DFT results

* Bi₂MnTiO₆ [R3]: r²SCAN with spin–orbit coupling MAE density 0.070 MJ/m³, magnetocrystalline energy 0.058 meV per magnetic atom